When Ba4Al5 in P6_3/mmc is calculated with DFT-r2SCAN, the thermal expansion at 300 K (a) is 19.1 ppm/K, the thermal expansion at 300 K (b) is 19.1 ppm/K and the thermal expansion at 300 K (c) is 12.9 ppm/K.

We ran DFT-r2SCAN on Sr3CaIrO6 in R-3c and found that its thermal expansion at 300 K (a) is 12.4 ppm/K, its thermal expansion at 300 K (b) is 12.4 ppm/K and its thermal expansion at 300 K (c) is 10.8 ppm/K.